Simulation summary

Calculations on NiRuTeO6 (space group P-31c) with r2SCAN+U yield a total spin moment of 0.00 μB/formula unit. With DFT (PBE), we obtain for hexagonal In₃Ni₂Sr (space group P6/mmm, hexagonal) a magnetic moment of 0.00 μB/formula unit.